DFT results

Compound	Space group	Method	Remark	r2SCAN+U phonon thermal conductivity in the a direction at 300 K from Boltzmann transport theory [W/m·K]	b-axis lattice thermal conductivity κ_l at T = 300 K from Boltzmann transport theory at the r²SCAN+U level [W/m·K]	r²SCAN+U Boltzmann transport lattice thermal conductivity κ_lat along [001] at 300 K [W/m·K]	Largest principal value of the r2SCAN+U BTE lattice thermal conductivity tensor at 300 K [W/m·K]	r2SCAN+U BTE mean phonon thermal conductivity at 300 K neglecting phonon-isotope scattering [W/m·K]
FeMg14CaO16	Pmmm	r²SCAN+U	without scattering by spins	21.47	21.80	20.20	21.80	21.67